DFT results

- Ti₂W (I4/mmm), +3% (001) biaxial strain, out-of-plane dimension fixed: hybrid DFT (HSE06) (remark: without LO-TO splitting) highest zone-center phonon frequency 303 cm⁻¹